Calculated properties

According to DFT-HSE06, calcium cyanamide (CaCN2) (R-3m) has a computed energy band gap of 4.86 eV.
According to DFT-r2SCAN, MoSi2C3 (P3m1) has a calculated density of 4.658 g/cc, an average nearest-neighbor distance of 1.909 Å, a cell parameter a of 3.100 Å, a c of 8.060 Å and a mean Mo-site bond distance (CN = 4) of 2.041 Å.
According to DFT-PBE, hydrogen in iridium with 10000 ppm of ruthenium at +0.75 GPa and 480°C (remark: positive pressure is hydrostatic tension) has a diffusion barrier of 0.447 eV and a binding energy to the trap of 0.0774 eV.
At the r2SCAN+U level, LaGdFe2O6 (Pmc21) shows an average volume per atom of 11.9 Å³ per atom.
According to DFT-PBE, MnBaCl6 (R-3) has a largest site-resolved magnetic moment of 2.73 μ_B, a saturation magnetisation μ_0M_s of 0.00 T and a min(E_non-FM) − E_FM of -3 meV per magnetic atom.
At the r2SCAN+U+rVV10 level, Cr2CsCl4F3 (I4_1/amd) shows a largest altermagnetic splitting between spin-up and spin-down bands of 0.21 eV, an average altermagnetic spin splitting of 0.043 eV and an energy gain of the most stable altermagnetic configuration over the lowest non-altermagnetic one of 6.4 meV per magnetic atom.
At the DFT-PBE level, PdZr3 (P4/mmm) shows a magnetization M of 0.00 μB/atom.
According to DFT-r2SCAN, Sn6MoLi2 (I4/m) has an average volume per atom of 21.9 Å³ per atom.